According to r²SCAN+U, 6H-Ba3Cr2MoO9 (calculated at 300 K) has a cubic-to-harmonic force ratio in percent at classical thermal displacements of 15, a Γ_4ph as a percentage of Γ_total for heat-carrying phonons of 4 and an off-diagonal contribution to lattice thermal conductivity in percent of 6.